DFT results

* Sr2CuAu4Si3 (P-4m2, tetragonal): r2SCAN principal component of the electric field gradient at the strontium site -0.82 ×10²¹ V/m², EFG asymmetry parameter η at the Sr site 0.40, modulus of the strontium nuclear quadrupole coupling e²Qq/h 6.07 MHz, Sr NQR frequency ν_NQR (highest line) 0.998 MHz, principal component of the electric field gradient at the copper site 3.47 ×10²¹ V/m², EFG asymmetry parameter η at the Cu site 0.00
* CuSb6O8(SO4)2 (P-1, triclinic): r2SCAN+rVV10 principal component of the electric field gradient at the copper site -9.93 ×10²¹ V/m², EFG asymmetry parameter η at the Cu site 0.31, modulus of the copper nuclear quadrupole coupling e²Qq/h 52.8 MHz, Cu NQR frequency ν_NQR (highest line) 26.8 MHz, principal component of the electric field gradient at the sulfur site -2.43 ×10²¹ V/m², EFG asymmetry parameter η at the S site 0.71
* CuSi (Immm, orthorhombic): r2SCAN principal component of the electric field gradient at the copper site -2.15 ×10²¹ V/m², EFG asymmetry parameter η at the Cu site 0.12, modulus of the copper nuclear quadrupole coupling e²Qq/h 11.5 MHz, Cu NQR frequency ν_NQR (highest line) 5.74 MHz, principal component of the electric field gradient at the silicon site 0.60 ×10²¹ V/m², EFG asymmetry parameter η at the Si site 0.23
* SrNi2Al9 (I41/amd): r2SCAN principal component of the electric field gradient at the strontium site -1.50 ×10²¹ V/m², EFG asymmetry parameter η at the Sr site 0.00, modulus of the strontium nuclear quadrupole coupling e²Qq/h 11.0 MHz, Sr NQR frequency ν_NQR (highest line) 1.84 MHz, principal component of the electric field gradient at the nickel site -0.81 ×10²¹ V/m², EFG asymmetry parameter η at the Ni site 0.35
* Ta12NbO33 (C2): r2SCAN principal component of the electric field gradient at the niobium site 7.86 ×10²¹ V/m², EFG asymmetry parameter η at the Nb site 0.06, modulus of the niobium nuclear quadrupole coupling e²Qq/h 60.8 MHz, Nb NQR frequency ν_NQR (highest line) 10.1 MHz
* Ca2ZnBiN (P4/mmm, tetragonal): r2SCAN principal component of the electric field gradient at the nitrogen site 7.36 ×10²¹ V/m², EFG asymmetry parameter η at the N site 0.00, modulus of the nitrogen nuclear quadrupole coupling e²Qq/h 3.64 MHz, N NQR frequency ν_NQR (highest line) 2.73 MHz
* Mg2TaMoO6 (P2_1/m, monoclinic): r2SCAN+U principal component of the electric field gradient at the tantalum site 37.6 ×10²¹ V/m², EFG asymmetry parameter η at the Ta site 0.20, modulus of the tantalum nuclear quadrupole coupling e²Qq/h 2880 MHz, Ta NQR frequency ν_NQR (highest line) 615 MHz, principal component of the electric field gradient at the molybdenum site -6.27 ×10²¹ V/m², EFG asymmetry parameter η at the Mo site 0.58
* Sc4C2AsS (P-6m2, hexagonal): r2SCAN principal component of the electric field gradient at the carbon site 0.20 ×10²¹ V/m², EFG asymmetry parameter η at the C site 0.00, principal component of the electric field gradient at the arsenic site -22.1 ×10²¹ V/m², EFG asymmetry parameter η at the As site 0.00, modulus of the arsenic nuclear quadrupole coupling e²Qq/h 166 MHz, As NQR frequency ν_NQR (highest line) 83.2 MHz
* CaSnB2S6 (R-3, rhombohedral): r2SCAN principal component of the electric field gradient at the boron site 2.41 ×10²¹ V/m², EFG asymmetry parameter η at the B site 0.00, modulus of the boron nuclear quadrupole coupling e²Qq/h 2.36 MHz, B NQR frequency ν_NQR (highest line) 1.18 MHz, principal component of the electric field gradient at the sulfur site -10.9 ×10²¹ V/m², EFG asymmetry parameter η at the S site 0.83
* TiPtZn (P6_3/mmc, hexagonal): r2SCAN principal component of the electric field gradient at the titanium site 0.42 ×10²¹ V/m², EFG asymmetry parameter η at the Ti site 0.07, modulus of the titanium nuclear quadrupole coupling e²Qq/h 2.50 MHz, Ti NQR frequency ν_NQR (highest line) 0.535 MHz, principal component of the electric field gradient at the zinc site 4.42 ×10²¹ V/m², EFG asymmetry parameter η at the Zn site 0.01
* Sr2MgPd4Zn3 (P-4m2, tetragonal): r2SCAN principal component of the electric field gradient at the strontium site 0.69 ×10²¹ V/m², EFG asymmetry parameter η at the Sr site 0.02, modulus of the strontium nuclear quadrupole coupling e²Qq/h 5.07 MHz, Sr NQR frequency ν_NQR (highest line) 0.845 MHz, principal component of the electric field gradient at the magnesium site 0.51 ×10²¹ V/m², EFG asymmetry parameter η at the Mg site 0.00
* BaCaZn2 (P4/mmm, tetragonal): r2SCAN principal component of the electric field gradient at the barium site -3.90 ×10²¹ V/m², EFG asymmetry parameter η at the Ba site 0.00, modulus of the barium nuclear quadrupole coupling e²Qq/h 22.3 MHz, Ba NQR frequency ν_NQR (highest line) 11.1 MHz, principal component of the electric field gradient at the calcium site 2.15 ×10²¹ V/m², EFG asymmetry parameter η at the Ca site 0.00
* vacancy-ordered double perovskite Cs2TiBr6: r2SCAN+rVV10 principal component of the electric field gradient at the cesium site 0.00 ×10²¹ V/m², principal component of the electric field gradient at the titanium site 0.00 ×10²¹ V/m², principal component of the electric field gradient at the bromine site 18.3 ×10²¹ V/m², EFG asymmetry parameter η at the Br site 0.00, modulus of the bromine nuclear quadrupole coupling e²Qq/h 136 MHz, Br NQR frequency ν_NQR (highest line) 68.2 MHz
* LiLaIn2Cl6 (C2/m, monoclinic): r2SCAN+rVV10 principal component of the electric field gradient at the lithium site -0.03 ×10²¹ V/m², EFG asymmetry parameter η at the Li site 0.57, modulus of the lithium nuclear quadrupole coupling e²Qq/h 0.029 MHz, Li NQR frequency ν_NQR (highest line) 0.016 MHz, principal component of the electric field gradient at the lanthanum site 6.61 ×10²¹ V/m², EFG asymmetry parameter η at the La site 0.84
* PdPt6Zn2 (C2/m): r2SCAN principal component of the electric field gradient at the palladium site -3.24 ×10²¹ V/m², EFG asymmetry parameter η at the Pd site 0.44, modulus of the palladium nuclear quadrupole coupling e²Qq/h 51.6 MHz, Pd NQR frequency ν_NQR (highest line) 15.0 MHz, principal component of the electric field gradient at the zinc site -2.13 ×10²¹ V/m², EFG asymmetry parameter η at the Zn site 0.30
* CaSe2O6 (P2_1/c, monoclinic): r2SCAN principal component of the electric field gradient at the calcium site 2.64 ×10²¹ V/m², EFG asymmetry parameter η at the Ca site 0.48, modulus of the calcium nuclear quadrupole coupling e²Qq/h 2.60 MHz, Ca NQR frequency ν_NQR (highest line) 0.544 MHz
* BaSrMg (I4mm): r2SCAN principal component of the electric field gradient at the barium site -3.25 ×10²¹ V/m², EFG asymmetry parameter η at the Ba site 0.00, modulus of the barium nuclear quadrupole coupling e²Qq/h 18.5 MHz, Ba NQR frequency ν_NQR (highest line) 9.26 MHz, principal component of the electric field gradient at the strontium site 1.14 ×10²¹ V/m², EFG asymmetry parameter η at the Sr site 0.00
* Ba3Sr3Sb2As4 (P-62m, hexagonal): r2SCAN+rVV10 principal component of the electric field gradient at the barium site -5.31 ×10²¹ V/m², EFG asymmetry parameter η at the Ba site 0.53, modulus of the barium nuclear quadrupole coupling e²Qq/h 30.3 MHz, Ba NQR frequency ν_NQR (highest line) 15.8 MHz, principal component of the electric field gradient at the strontium site 1.55 ×10²¹ V/m², EFG asymmetry parameter η at the Sr site 0.45
* ZrTiF6 (R-3m): r2SCAN+U principal component of the electric field gradient at the zirconium site 0.37 ×10²¹ V/m², EFG asymmetry parameter η at the Zr site 0.15, modulus of the zirconium nuclear quadrupole coupling e²Qq/h 1.56 MHz, Zr NQR frequency ν_NQR (highest line) 0.465 MHz, principal component of the electric field gradient at the titanium site 5.45 ×10²¹ V/m², EFG asymmetry parameter η at the Ti site 0.08
* Na2Co(AsO4)(CO3) (P2_1/m, monoclinic): r2SCAN+U principal component of the electric field gradient at the sodium site 1.35 ×10²¹ V/m², EFG asymmetry parameter η at the Na site 0.49, modulus of the sodium nuclear quadrupole coupling e²Qq/h 3.40 MHz, Na NQR frequency ν_NQR (highest line) 1.77 MHz, principal component of the electric field gradient at the cobalt site -1.75 ×10²¹ V/m², EFG asymmetry parameter η at the Co site 0.04
* C10H6Cl2N2O2 (P2_1/c, monoclinic): r2SCAN+rVV10 principal component of the electric field gradient at the oxygen site 13.7 ×10²¹ V/m², EFG asymmetry parameter η at the O site 0.27, modulus of the oxygen nuclear quadrupole coupling e²Qq/h 8.48 MHz, O NQR frequency ν_NQR (highest line) 2.51 MHz, principal component of the electric field gradient at the nitrogen site -7.77 ×10²¹ V/m², EFG asymmetry parameter η at the N site 0.04
* La3AcO4Cl4 (Pmm2, orthorhombic): r2SCAN principal component of the electric field gradient at the actinium site 6.15 ×10²¹ V/m², EFG asymmetry parameter η at the Ac site 0.05
* AgSn4Te5 (I4/mmm): r2SCAN+rVV10 principal component of the electric field gradient at the silver site 1.13 ×10²¹ V/m², EFG asymmetry parameter η at the Ag site 0.00
* C15H14FNO2 (C2): r2SCAN+rVV10 principal component of the electric field gradient at the nitrogen site -7.48 ×10²¹ V/m², EFG asymmetry parameter η at the N site 0.05, modulus of the nitrogen nuclear quadrupole coupling e²Qq/h 3.70 MHz, N NQR frequency ν_NQR (highest line) 2.82 MHz, principal component of the electric field gradient at the fluorine site 27.3 ×10²¹ V/m², EFG asymmetry parameter η at the F site 0.16
* IrAsS (Pmn2_1, orthorhombic): r2SCAN principal component of the electric field gradient at the arsenic site 26.8 ×10²¹ V/m², EFG asymmetry parameter η at the As site 0.05, modulus of the arsenic nuclear quadrupole coupling e²Qq/h 201 MHz, As NQR frequency ν_NQR (highest line) 101 MHz, principal component of the electric field gradient at the sulfur site 6.27 ×10²¹ V/m², EFG asymmetry parameter η at the S site 0.76
* CaLa2Mg (P4/mmm, tetragonal): r2SCAN principal component of the electric field gradient at the calcium site 0.41 ×10²¹ V/m², modulus of the calcium nuclear quadrupole coupling e²Qq/h 0.409 MHz, Ca NQR frequency ν_NQR (highest line) 0.088 MHz
* BaZnO2 (R-3m): r2SCAN principal component of the electric field gradient at the barium site 9.56 ×10²¹ V/m², EFG asymmetry parameter η at the Ba site 0.00, modulus of the barium nuclear quadrupole coupling e²Qq/h 54.6 MHz, Ba NQR frequency ν_NQR (highest line) 27.3 MHz, principal component of the electric field gradient at the zinc site -21.4 ×10²¹ V/m², EFG asymmetry parameter η at the Zn site 0.00
* Ba2LaCu4O8 (Cmmm, orthorhombic): r2SCAN principal component of the electric field gradient at the barium site 8.57 ×10²¹ V/m², EFG asymmetry parameter η at the Ba site 0.91, modulus of the barium nuclear quadrupole coupling e²Qq/h 48.9 MHz, Ba NQR frequency ν_NQR (highest line) 27.6 MHz, principal component of the electric field gradient at the lanthanum site -12.0 ×10²¹ V/m², EFG asymmetry parameter η at the La site 0.13
* ZrMn6Ge5Sb (P-6m2, hexagonal): r2SCAN principal component of the electric field gradient at the zirconium site -1.75 ×10²¹ V/m², EFG asymmetry parameter η at the Zr site 0.00, modulus of the zirconium nuclear quadrupole coupling e²Qq/h 7.46 MHz, Zr NQR frequency ν_NQR (highest line) 2.24 MHz, principal component of the electric field gradient at the manganese site -4.23 ×10²¹ V/m², EFG asymmetry parameter η at the Mn site 0.21
* YIn2Bi (P4/mmm): r2SCAN+rVV10 principal component of the electric field gradient at the bismuth site 43.9 ×10²¹ V/m², EFG asymmetry parameter η at the Bi site 0.00, modulus of the bismuth nuclear quadrupole coupling e²Qq/h 448 MHz, Bi NQR frequency ν_NQR (highest line) 74.7 MHz
* Ca8Pd2Sn (C2/m, monoclinic): r2SCAN principal component of the electric field gradient at the palladium site -2.78 ×10²¹ V/m², EFG asymmetry parameter η at the Pd site 0.50, modulus of the palladium nuclear quadrupole coupling e²Qq/h 44.3 MHz, Pd NQR frequency ν_NQR (highest line) 12.7 MHz, principal component of the electric field gradient at the tin site 8.36 ×10²¹ V/m², EFG asymmetry parameter η at the Sn site 0.43
* Rb2TlRuCl6 (I4/m, tetragonal): r2SCAN+rVV10 principal component of the electric field gradient at the rubidium site -2.40 ×10²¹ V/m², EFG asymmetry parameter η at the Rb site 0.00, modulus of the rubidium nuclear quadrupole coupling e²Qq/h 7.73 MHz, Rb NQR frequency ν_NQR (highest line) 3.87 MHz, principal component of the electric field gradient at the thallium site 1.88 ×10²¹ V/m², EFG asymmetry parameter η at the Tl site 0.00